First-principles data

Within r2SCAN meta-GGA, a neutral Al vacancy in BaAl(BO3)F2 in P-62c (Al-rich) is found to have an energy of formation with atoms fixed at their unrelaxed positions of 13.93 eV and a change in total magnetic moment of 3 μB.
TiIn in Pmma was studied in r2SCAN meta-GGA, where its ρλ along the worst axis equals 43.5 ×10⁻¹⁶ Ω m².
Within r2SCAN with HSE06 band edges, a Ba-site vacancy in Ba2TmNbO6 in Fm-3m (remark: further charges may be stable) is found to have a ZPL position for electron capture by a center of charge -1 of 3.86 eV, a Franck–Condon shift for electron capture at charge -1 of 1.20 eV, a mean energy of the phonons coupled to electron capture by a center of charge -1 of 47 meV, a lower bound on the electron–phonon coupling strength (Huang–Rhys S) for electron capture at defect charge -1 of 25.2, a classical nonradiative multiphonon (NMP) barrier for electron capture in charge state -1 of 1.47 eV and a luminescence band maximum for radiative capture of an electron by the defect with charge -1 of 2.66 eV.
Within r2SCAN meta-GGA, Co2Ni2Ga in R-3m is found to have a G of 66.4 GPa, a Young modulus of 178 GPa, a Poisson's ratio (μ) of 0.34, a calculated density of 8.93 g cm⁻³, a modulus of hydrostatic compression of 187 GPa and an elastic anisotropy index Aᵁ of 6.3.
Ga3I2Br in Cmcm was studied in r2SCAN+rVV10, where its ΔEf equals -0.42 eV per atom.
CuNiMnSe4 in Imma was studied in r2SCAN meta-GGA, where its magnetic moment per atom equals 0.58 μ_B/atom.
CmCo2 in Fd-3m was studied in optPBE-vdW (remark: not the ground state), where its magnetic moment per atom equals 2.82 μ_B/atom.
Within r2SCAN meta-GGA, Y6PuO12 in R-3 is found to have an energy above hull (E_hull) of 0.0 meV atom⁻¹, a cohesion energy of 6.95 eV per atom, a calculated density of 6.06 g cm⁻³ and a ΔEf with SOC of -3.714 eV per atom.